Within AM05, AsIn₃N₂ (I4/mmm, No. 139) is found to have a volume of the unit cell of 195.2 Å³ and a number of atoms in the cell of 12.

Within r²SCAN, K₂NiO₂ (potassium nickel oxide) (I4/mmm, No. 139) is found to have a unit cell volume (Z = 2) of 196.6 Å³ and a volume per atom of 19.66 Å³.

Within r²SCAN, K₂CuVSe₄ (potassium copper vanadium selenide) (Fddd, No. 70) is found to have a unit cell volume of 1773 Å³ and a number of formula units Z of 8.

Within vdW-DF-cx, TaGe (tantalum germanide) (F4̄3m, No. 216) is found to have a unit cell volume of 194.5 Å³ and a number of atoms in the cell of 8.

Within r²SCAN, Ba₂Pt₄Sn₃Bi intermetallic (P4̄m2, No. 115) is found to have a conventional cell volume (Z = 1) of 248.4 Å³.

BiGaInSb (R3m, No. 160) was studied in GGA-PBEsol, where its volume of the conventional unit cell (hexagonal axes) equals 1600 Å³ and its number of formula units Z equals 12.

Within r²SCAN, CaMg₃Bi₃ intermetallic (R3c, No. 161) is found to have a unit-cell volume (hexagonal axes, 42 atoms) of 1193 Å³.

Within PET-OMat-S (machine-learned potential), Sr4IrRu (P4/mmm) is found to have a cell volume V of 192.7 Å³ and a number of formula units Z of 1.

cubic AsB was studied in r2SCAN+rVV10, where its volume of the unit cell equals 109.2 Å³ and its number of formula units Z equals 4.

tetragonal O₃PbTi was studied in r²SCAN, where its volume of the unit cell (5 atoms) equals 66.17 Å³.

Within MACE-MPA-0 (machine-learned potential), InAlO₃ (indium aluminum oxide) (Cm, No. 8) is found to have a unit cell volume of 235.9 Å³ and a number of atoms in the cell of 20.

KCNS (Pbcm) was studied in r²SCAN, where its cell volume V equals 335.5 Å³, its number of atoms in the cell equals 16 and its volume per atom equals 20.97 Å³.